CuAuGa2Al2 intermetallic in P4mm, tetragonal, (101) face by r2SCAN -> surface energy γ 1.14 J m-2
Ca2PdGe3 in P6/mmm, (10-10) surface, ending in half a plane of Ca over 2 Ge by r2SCAN -> surface energy γ 1.21 J m-2
beryllium gallium tin arsenide (Be8GaSn7As16) in I-4, tetragonal, (101) face by r2SCAN -> surface energy γ 0.85 J m-2
barium tungsten nitride (BaWN3) in P21/c, monoclinic, (100) face by r2SCAN (remark: may be polar) -> surface energy γ 0.62 J m-2
WSi in P4/nmm, (110) surface by r2SCAN -> surface energy γ 2.47 J m-2
barium zinc gallium fluoride (BaZnGaF7) in P21/c, monoclinic, (10-2) face by r2SCAN -> surface energy γ 0.41 J m-2
CaAl4 in I4/mmm, (100) surface, 10.7 Å film by PBEsol -> surface energy γ 0.89 J m-2
AuAg5Zn6 intermetallic in C2/m, monoclinic, (100) face, 13.5 Å thick by PBEsol -> surface energy γ 1.00 J m-2
LaSeO3F in P21/m, monoclinic, (001) face, 20.1 Å thick by r2SCAN -> surface energy γ 0.59 J m-2
CoNi2Al4 in R-3m, (0001) surface, 19.4 Å film by r2SCAN+rVV10 -> surface energy γ 1.95 J m-2
gallium aluminum selenide (GaAlSe3) in Cc, monoclinic, (13-3) face by r2SCAN -> surface energy γ 0.50 J m-2
Li2AgAsS4 in I-42m, tetragonal, (101) face by r2SCAN -> surface energy γ 0.35 J m-2